Calculated properties

FeCo2Ni2 [R-3m] by r2SCAN (remark: another spin order may be lower) -> total magnetic moment 7.75 μB per formula unit